First-principles data

MgCr3S4 (C2/c) was studied in r2SCAN, where its energy above competing phases equals 57 meV/atom.